{"formula": "Sc2Zr3Al3", "sg": "Pm", "xc": "r²SCAN", "bulk modulus B [GPa]": 89}
{"formula": "cubic HfPdZn₂", "sg": "F-43m", "xc": "MACE-MPA-0 (machine-learned potential)", "min. optical phonon freq. at Γ (imag. as negative) [cm⁻¹]": 114.1}